Computed values

| crystal | symmetry | method | heat capacity at constant pressure at 300 K [J/(mol K)] | specific heat at 300 K [J/(g K)] | electrons part of heat capacity [J/(mol K)] | measured |
|---|---|---|---|---|---|---|
| YbCd | Pm-3m | r2SCAN | 52.4 | 0.183 | 2.0 | - |
| Ti5Si4 | Pnma | r2SCAN | 198.0 | 0.562 | 3.6 | - |
| TiPtSi | Pnma, no. 62 | r2SCAN | 68.1 | 0.251 | 0.6 | - |
| D022 VAl3 | I4/mmm | r2SCAN | 86.8 | 0.657 | 0.4 | - |
| WRu3 | P-6m2 | r2SCAN | 98.4 | 0.202 | 2.4 | - |
| TiGe<sub>2</sub> | P6<sub>2</sub>22, no. 180 | r2SCAN | 72.3 | 0.374 | 0.9 | - |
| trogtalite (CoSe<sub>2</sub>) | - | r2SCAN | 72.0 | 0.332 | 0.6 | heat capacity = 75.6 J/(mol K) (298.15 K, extrapolated from heat capacity measurements) |
| L12 Fe3Ga | Pm-3m | r2SCAN | 95.2 | 0.400 | 1.2 | - |
| Ti3TaN4 | Pm-3m | r2SCAN | 157.6 | 0.413 | 2.4 | - |
| ε-W<sub>2</sub>C | - | r2SCAN | 61.2 | 0.161 | 1.2 | - |
| L12 ZrIr3 | Pm-3m | r2SCAN | 98.4 | 0.148 | 2.0 | - |
| BaPd5 | P6/mmm | r2SCAN | 151.8 | 0.227 | 3.6 | - |
| ZrTi<sub>2</sub>Ni<sub>9</sub> | R-3m, no. 166 | r2SCAN | 282 | 0.394 | 1 | - |
| Cu3Al | Pmmn | r2SCAN | 96.0 | 0.441 | 0.8 | Cu3Al (phase not stated): heat capacity = 97.24 J/(mol K) (290 to 373 K, mean over 17-100 C) |